compound	symmetry	functional	electronic contribution to the dielectric constant
ZrNaRbSe3	No. 15	r²SCAN	4.87